1. Zr-Cd compound Zr₅Cd₃ in P4/mmm: DFT-r2SCAN electronic density of states at the Fermi level N(EF) 0.80 per eV per atom
2. Y-Mg-Rh compound Y₃MgRh₈ in R3m: DFT-r2SCAN electronic density of states at the Fermi level N(EF) 0.56 per eV per atom
3. Co2HfSi in Fm-3m: DFT-r2SCAN electronic density of states at the Fermi level N(EF) 0.17 per eV per atom
4. Ca2Rh3IrSn4 in P-4m2: DFT-r2SCAN electronic density of states at the Fermi level N(EF) 0.49 per eV per atom
5. LiCd3 in P63/mmc: DFT-r2SCAN electronic density of states at the Fermi level N(EF) 0.27 per eV per atom
6. MgRh2Bi in I4/mmm: DFT-r2SCAN electronic density of states at the Fermi level N(EF) 0.26 per eV per atom
7. Co-Rh compound Co₃Rh₄ in I4/mmm: DFT-r2SCAN electronic density of states at the Fermi level N(EF) 0.96 per eV per atom
8. BaCu6P4 in I4/mmm: DFT-r2SCAN electronic density of states at the Fermi level N(EF) 0.43 per eV per atom
9. Rh-Au-Bi compound RhAuBi₃ in P2₁/c: r2SCAN+rVV10 electronic density of states at the Fermi level N(EF) 0.50 per eV per atom
10. calcium gold nitride (Ca₄Au₂N) in I4/mmm: DFT-r2SCAN electronic density of states at the Fermi level N(EF) 0.32 per eV per atom
11. scandium vanadium phosphide (ScVP) in P4/nmm: DFT-r2SCAN electronic density of states at the Fermi level N(EF) 0.50 per eV per atom
12. Y-Mg-Cu compound YMg₄Cu₂ in Cmmm: DFT-r2SCAN electronic density of states at the Fermi level N(EF) 0.49 per eV per atom
13. Ca-Mg-Ag compound Ca₂Mg₃Ag₂ in C2/m: DFT-r2SCAN electronic density of states at the Fermi level N(EF) 0.46 per eV per atom
14. Hf-Ni-Ir compound HfNiIr₂ in P4/mmm: DFT-r2SCAN electronic density of states at the Fermi level N(EF) 0.64 per eV per atom
15. Ti-Pt-Zn compound TiPt₄Zn₃ in Pmma: DFT-r2SCAN electronic density of states at the Fermi level N(EF) 0.28 per eV per atom
16. ScFeP in P-62m: DFT-r2SCAN electronic density of states at the Fermi level N(EF) 0.37 per eV per atom
17. Mn₂Cu₃Sr₄O₄Se₄ in C222: DFT-r2SCAN electronic density of states at the Fermi level N(EF) 0.066 per eV per atom
18. Fe-Rh-Ir compound Fe₃Rh₂Ir₄ in C2/m: DFT-r2SCAN electronic density of states at the Fermi level N(EF) 0.69 per eV per atom
19. NaClF₅ in Cmcm: DFT-r2SCAN electronic density of states at the Fermi level N(EF) 0.084 per eV per atom
20. silver rhodium iridium oxide (AgRhIrO₆) in P-31c: DFT-r2SCAN electronic density of states at the Fermi level N(EF) 0.58 per eV per atom
21. FeNiAl2 in Fm-3m: DFT-r2SCAN electronic density of states at the Fermi level N(EF) 0.31 per eV per atom
22. magnesium platinum antimonide (Mg₂Pt₅Sb) in Pbam: DFT-r2SCAN electronic density of states at the Fermi level N(EF) 0.43 per eV per atom
23. NbPt9Al2 in P4/mmm: DFT-r2SCAN electronic density of states at the Fermi level N(EF) 0.40 per eV per atom
24. TlFeOsO6 in P312: r2SCAN+U electronic density of states at the Fermi level N(EF) 0.35 per eV per atom
25. Sr6RuIr2O12 in C2/m: DFT-r2SCAN electronic density of states at the Fermi level N(EF) 0.24 per eV per atom
26. lanthanum palladium germanide (La₄Pd₃Ge) in Pmm2: DFT-r2SCAN electronic density of states at the Fermi level N(EF) 0.68 per eV per atom
27. Pd₉Ca₃B₂As in P-3m1: DFT-r2SCAN electronic density of states at the Fermi level N(EF) 0.18 per eV per atom
28. strontium magnesium palladium germanide (SrMgPdGe₂) in I-4m2: DFT-r2SCAN electronic density of states at the Fermi level N(EF) 0.30 per eV per atom
29. BaNiSi2 in Pmmn: DFT-r2SCAN electronic density of states at the Fermi level N(EF) 0.40 per eV per atom
30. Er-Ga compound ErGa₃ in Pm-3m: DFT-r2SCAN electronic density of states at the Fermi level N(EF) 0.42 per eV per atom
31. Ca-Au-In compound CaAuIn₅ in P4/mmm: DFT-r2SCAN electronic density of states at the Fermi level N(EF) 0.41 per eV per atom
32. Zr-Cu-Zn compound Zr₃Cu₂Zn₃ in P-62m: DFT-r2SCAN electronic density of states at the Fermi level N(EF) 0.94 per eV per atom